First-principles data

| compound | space group | theory | result |
|---|---|---|---|
| W | Im-3m | GGA-PBE | unit cell volume (2 atoms) 32.26 Å³ |
| tetragonal Pt2Ru4NbTa | I4/mmm | r2SCAN+rVV10 | cell volume V 234.1 Å³; number of formula units Z 2 |
| TiP-type HfAs | - | r²SCAN | unit cell volume (8 atoms) 157.6 Å³ |
| tetragonal CuCo2Nb | P4/mmm | GGA-PBE | unit-cell volume 51.16 Å³; number of formula units Z 1; volume per atom 12.79 Å³ |
| AuCu3-type lanthanum tristannide | - | PET-OMat-S (machine-learned potential) | unit cell volume 111.8 Å³; number of formula units Z 1 |
| KRhSnBr6 | P1 | vdW-DF-cx | unit-cell volume 260.8 Å³; number of atoms in the cell 9; volume per atom 28.98 Å³ |
| orthorhombic PbZr3O | Cmcm | r²SCAN | cell volume V (Z = 4) 373.4 Å³ |
| monoclinic Sc16Zn7RaO32 | Cm | r2SCANh | unit cell volume (Z = 2) 1372 Å³; volume per atom 12.25 Å³ |